First-principles data

Nb$_{2}$WS$_{6}$ (C2/m) / hybrid DFT (HSE06) / theoretical electronic band gap: 0.00 eV
CuSeS (P2$_{1}$3) / hybrid DFT (HSE06) / theoretical electronic band gap: 0.00 eV [experimental value: CuSeS (phase not stated): band gap 0 eV (a metal, no gap)]
SrNiCuZn (R3m) / DFT (r2SCAN) / theoretical electronic band gap: 0.00 eV
NiCu$_{5}$ (Cmmm) / DFT (r2SCAN) / theoretical electronic band gap: 0.00 eV
Ba$_{3}$CaTi$_{4}$O$_{10}$ (I4/mmm) / HISS / theoretical electronic band gap: 0.00 eV
BaTiSb2 (Cmcm) / DFT (PBEsol) / theoretical electronic band gap: 0.00 eV
ZnInAlSeTe3 (P1) / r2SCANh / theoretical electronic band gap: 1.98 eV
Ti$_{2}$Se$_{3}$ (R$\bar{3}$) / DFT (r2SCAN) / theoretical electronic band gap: 0.00 eV
HfZrTi$_{2}$S$_{4}$Se$_{4}$ (C2/m) / HSEsol / theoretical electronic band gap: 0.40 eV
Mn$_{2}$RhSe$_{4}$ (C2/m), moments aligned ↑↑↓ / WC / theoretical electronic band gap: 0.00 eV
Rb$_{2}$KAgCl$_{4}$ (Cmcm) / hybrid DFT (HSE06) / theoretical electronic band gap: 4.62 eV
AgTa$_{3}$V$_{2}$O$_{13}$ (C2) / hybrid DFT (HSE06) / theoretical electronic band gap: 3.64 eV
BaBe$_{2}$P$_{2}$ (P$\bar{3}$m1) / HSEsol / theoretical electronic band gap: 0.54 eV
GdHCl (R-3m) / hybrid DFT (HSE06) / theoretical electronic band gap: 0.00 eV
KY$_{3}$Hf$_{4}$Sb$_{2}$Te$_{2}$O$_{24}$ (P$\bar{3}$) / hybrid DFT (HSE06) / theoretical electronic band gap: 5.06 eV
cubic AlSb, [111] axis strained uniaxially by -3% / hybrid DFT (HSE06) / theoretical electronic band gap: 1.44 eV [experimental value: unstrained AlSb (F-43m): band gap 1.6 eV (300 K)]